Crystal	Symmetry	Case	Theory	Remark	Energy of defect formation with the Fermi level at the gap centre [eV]
Ca2BiVO6	#36	N-on-O substitution, Wyckoff position 4a at (0, 0.05, 0.32), chemical potentials most favourable to the defect	r2SCAN with HSE06 band edges	-	2.50
HgCd3Cl8	R-3m	Li on Hg's site, in equilibrium with the phases into which the crystal would decompose	r2SCAN+rVV10 with HSE06 band edges	further charges may be stable	0.61
CsNO2	#152	interstitial O, in equilibrium with the host's decomposition products	r2SCAN with HSE06 band edges	-	2.40
Hg2(AsO4)F	#15	interstitial F, in equilibrium with the host's decomposition products	r2SCAN with HSE06 band edges	further charges may be stable	1.42
SrHfO3	Pnma	Hf vacancy, in the growth that favours it most	r2SCAN with HSE06 band edges	further charges may be stable	1.93
stannite Cu2HgSiTe4	-	P-on-Si substitution, optimal growth conditions for forming the defect	r2SCAN+rVV10 with HSE06 band edges	-	1.46
tetragonal rutile SnO2	-	Cl-on-O substitution, optimal growth conditions for forming the defect	r2SCAN with HSE06 band edges	further charges may be stable	1.43
Ba2LaTaO6	C2/m	Ba vacancy, in the growth that favours it most	r2SCAN with HSE06 band edges	further charges may be stable	0.15
CdGa4As4S	#160	vacant Ga site, Wyckoff position 3a at (0, 0, 0.6), chemical potentials most favourable to the defect	r2SCAN with HSE06 band edges	further charges may be stable	1.93
Tc3Se4I	#14	O-on-I substitution, optimal growth conditions for forming the defect	r2SCAN+rVV10 with HSE06 band edges	-	1.95
BiIn3S4	Cc	In on Bi's site, in the growth that favours it most	r2SCAN+rVV10 with HSE06 band edges	-	-0.67
diamond-cubic Ge	#227	interstitial Ni atom, optimal growth conditions for forming the defect	r2SCAN with HSE06 band edges	further charges may be stable	2.02
Rh2O3	#60	interstitial H atom, optimal growth conditions for forming the defect	r2SCAN with HSE06 band edges	further charges may be stable	1.98
YAB (YAl3(BO3)4)	-	vacant B site, at (0.56, 0, 0.5), Wyckoff 9e, for the growth condition that minimizes the defect's E_f	r2SCAN with HSE06 band edges	further charges may be stable	3.42
2H-CuScO2	-	vacant Sc site, optimal growth conditions for forming the defect	r2SCAN with HSE06 band edges	further charges may be stable	1.32
chalcopyrite CuAlTe2	-	vacant Al site, optimal growth conditions for forming the defect	r2SCAN+rVV10 with HSE06 band edges	further charges may be stable	0.51